Simulation summary

We ran DFT-PBE on Al1 Fe1 O6 Y2 (P4/mmm) and found that its cell volume (Z = 1) is 104.6 Å³.
When Al1 Zn1 (I41/amd) is calculated with PET-OMAD-S (machine-learned potential), the conventional cell volume is 122.4 Å³ and the number of atoms in the cell is 8.
When Ir1 Mo1 O8 Ru2 (Cmm2) is calculated with DFT (LDA), the volume of the unit cell (24 atoms) is 249.7 Å³.
When Cd1 Se4 Th1 Tl2 (P2/m) is calculated with DFT (r2SCAN), the unit cell volume (8 atoms) is 237.7 Å³.
We ran DFT-PBEsol on Co2 Cu3 Ni1 (P-3m1) and found that its cell volume (6 atoms) is 65.24 Å³.
We ran DFT (r2SCAN) on La2 O5 Sr2 (C2/c) and found that its cell volume (Z = 4) is 629.6 Å³.
When Cs2 Ga1 O4 Sc1 (P2/m) is calculated with DFT (r2SCAN), the volume of the unit cell is 123.6 Å³ and the number of atoms in the cell is 8.
We ran DFT (r2SCAN) on Al1 Ga2 In1 Se6 (Cm) and found that its volume of the conventional unit cell is 476.0 Å³ and its number of formula units Z is 2.
We ran DFT (r2SCAN) on B4 Np1 (P4/mbm) and found that its unit cell volume is 206.2 Å³ and its number of atoms in the cell is 20.
We ran DFT (r2SCAN) on Al1 Cu6 Zn8 (R-3) and found that its cell volume V (hexagonal axes) is 637.2 Å³ and its number of atoms in the cell is 45.
When C2 Ta3 W1 (P3m1) is calculated with RPBE, the conventional cell volume is 82.78 Å³, the number of formula units Z is 1 and the volume per atom is 13.80 Å³.
When Ga2 Nb3 Ru3 (R3m) is calculated with r2SCAN+SOC, the unit cell volume (hexagonal axes, 24 atoms) is 366.2 Å³.